DFT results

At the r²SCAN level, S3 Sr1 Te1 [Pna2₁, #33] shows a volume of the conventional unit cell (Z = 4) of 549.4 Å³ and a volume per atom of 27.47 Å³. At the r²SCAN+rVV10 level, tetragonal LiAsTe$_{2}$ [I4$_{1}$/amd] shows a volume of the conventional unit cell (16 atoms) of 396.3 Å³. According to r²SCAN+SOC, L11 PtCu [R-3m] has a volume of the conventional unit cell (hexagonal axes) of 81.56 Å³ and a number of atoms in the cell of 6. At the HSEsol level, corundum-type V2O3 [R-3c] shows a volume of the conventional unit cell (hexagonal axes) of 295.8 Å³, a number of atoms in the cell of 30 and a volume per atom of 9.861 Å³. At the r²SCAN level, trigonal Y$_{2}$NiGa$_{3}$ [P3m1] shows a volume of the conventional unit cell (6 atoms) of 117.9 Å³. According to r²SCAN, trigonal YZrSbO$_{6}$ [P312] has a volume of the conventional unit cell (Z = 1) of 119.9 Å³. At the r²SCAN level, orthorhombic BaRhSn [Pnma] shows a volume of the conventional unit cell (12 atoms) of 309.1 Å³. At the PBEsol level, hexagonal ordered PdIn$_{0.5}$Ga$_{0.5}$ [P6$_{3}$/mmc] shows a volume of the conventional unit cell (8 atoms) of 134.6 Å³ and a volume per atom of 16.83 Å³.